crystal, symmetry, method, result
Mn2PdF6, P-31m, DFT-r2SCAN, unit-cell volume (9 atoms) 117.6 Å³
LaFe2Al, R-3m, PET-OMat-S (machine-learned potential), unit-cell volume (hexagonal axes) 233.8 Å³; number of atoms in the cell 12
GeMo2O8, Pnnm, DFT-HSE06, unit-cell volume 353.1 Å³; number of formula units Z 2
Hf4Ti3In2PbB6N2, P3m1, DFT-r2SCAN, unit-cell volume (Z = 1) 238.9 Å³
Cs4Pb3PuBr12, C2/m, r²SCAN+U, unit-cell volume (40 atoms) 1648 Å³; volume per atom 41.20 Å³
Li4NpO5, I4/m, DFT-r2SCAN, unit-cell volume 195.6 Å³; number of atoms in the cell 20; volume per atom 9.780 Å³
NiCu5, P-3m1, MACE-MPA-0 (machine-learned potential), unit-cell volume (6 atoms) 70.86 Å³
Hf3Mo3C2N4, P-3m1, r²SCAN+D3(BJ)-ATM, unit-cell volume 136.0 Å³; number of atoms in the cell 12
Li2MnSiO4 (lithium manganese orthosilicate), I-42m, r²SCAN+U, unit-cell volume 166.2 Å³; number of atoms in the cell 16
Au, Im-3m, PET-MAD-S 1.6 (machine-learned potential), unit-cell volume (2 atoms) 35.64 Å³
ScFe2Si2, Pbcm, DFT-r2SCAN, unit-cell volume 263.2 Å³; number of atoms in the cell 20
ordered YSi1.5Ge0.5, C222_1, BEEF-vdW, unit-cell volume (24 atoms) 476.9 Å³; volume per atom 19.87 Å³
Mg6AlGa, P4/mmm, DFT-PBEsol, unit-cell volume 163.0 Å³; number of formula units Z 1
Ga2SbP, I-42d, DFT-r2SCAN, unit-cell volume 386.1 Å³; number of formula units Z 4
Yb3B5O12, Pmna, DFT-HSE06, unit-cell volume (Z = 4) 728.8 Å³; volume per atom 9.110 Å³
rock-salt potassium bromide, -, DFT (LDA), unit-cell volume (Z = 4) 258.5 Å³
GaTa4Te6Se2, Imm2, r²SCAN+rVV10, unit-cell volume (Z = 2) 668.2 Å³
layered hexagonal aluminium nitride, -, MACE-MPA-0 (machine-learned potential), unit-cell volume (4 atoms) 39.53 Å³
wolframite InTaO4, P2/c, SevenNet-l3i5 (machine-learned potential), unit-cell volume 150.4 Å³; number of atoms in the cell 12
ZnSe, P6422, DFT-HSE06, unit-cell volume 125.2 Å³; number of atoms in the cell 6
Ti2PtPd, Cmmm, DFT-r2SCAN, unit-cell volume (Z = 2) 122.2 Å³
Sc2Ni6B, Fm-3m, DFT-HSE06, unit-cell volume 424.3 Å³; number of atoms in the cell 36
Ge2BiNbO6, R3, r²SCAN+rVV10, "unit-cell volume (hexagonal axes, Z = 3) 473.6 Å³; volume per atom 15.79 Å³"
Ca6CuPtAu, P312, DFT-PBEsol, unit-cell volume 283.8 Å³; number of atoms in the cell 9
Sc2CO, R-3m, DFT-PBEsol, "unit-cell volume (hexagonal axes, 12 atoms) 140.6 Å³"
SrSnO2, C2/c, DFT-r2SCAN, unit-cell volume (16 atoms) 273.0 Å³
HfSi3O8, Pmm2, DFT-PBE, unit-cell volume (Z = 2) 222.9 Å³; volume per atom 9.288 Å³
zinc-blende gallium(III) nitride, -, Tersoff (force field), unit-cell volume (8 atoms) 91.04 Å³; volume per atom 11.38 Å³
CoGeS4, P-1, r²SCAN+rVV10, unit-cell volume 1008 Å³; number of atoms in the cell 48
LiGaSe2, I-42d, DFT-PBEsol, unit-cell volume 368.1 Å³; number of atoms in the cell 16
Ce3Ir2B2N3, I4/mmm, DFT-r2SCAN, unit-cell volume 287.2 Å³; number of formula units Z 2
K2RbOBr, P4/mmm, MACE-MPA-0 (machine-learned potential), unit-cell volume (Z = 1) 155.8 Å³